crystal; space group; method; result
IrCu4Zn5; #123; r2SCAN; "distance to the convex hull 37 meV/atom; E_coh 3.14 eV atom⁻¹; electronic density of states at the Fermi level N(EF) 0.25 per eV per atom; bare linear specific-heat coefficient γb 5.9 mJ/(mol K²); crystallographic density Dx 10.13 g/cm³; ΔEf with SOC -0.133 eV atom⁻¹"
TiNbAl; Pnma; r2SCAN; "distance to the convex hull 64 meV/atom; E_coh 5.22 eV atom⁻¹; electronic density of states at the Fermi level N(EF) 0.76 per eV per atom; bare linear specific-heat coefficient γb 5.40 mJ/(mol K²); crystallographic density Dx 5.49 g/cm³"
Y5Ru2; C2/c; r2SCAN; "distance to the convex hull 0.0 meV/atom; E_coh 5.06 eV atom⁻¹; electronic density of states at the Fermi level N(EF) 0.77 per eV per atom; bare linear specific-heat coefficient γb 12.81 mJ/(mol K²); crystallographic density Dx 5.88 g/cm³"
W2IrRh; P4/mmm; PBEsol; "lowest optical-branch frequency at the BZ center (negative for an imaginary mode) 116.3 cm^-1; directionally averaged linear coefficient of thermal expansion (CTE) at 300 K 6.087 ×10⁻⁶ K⁻¹; linear thermal expansion coefficient perpendicular to the c axis at 300 K 5.213 ×10⁻⁶ K⁻¹; linear thermal expansion coefficient parallel to the c axis at 300 K 7.834 ×10⁻⁶ K⁻¹; mean Gruneisen parameter ⟨γ⟩ (300 K) 2.292; Cp at 300 K 97.76 J/(mol K)"